Simulation summary

LDA (VWN) gives Al4InP4Sb (Cm) (remark: doubtful: it includes the strain energy of another functional's geometry) an energy relative to the composition-weighted average of InAl4Sb5 and InAl4P5 in their Cm forms of 34.40 meV per atom.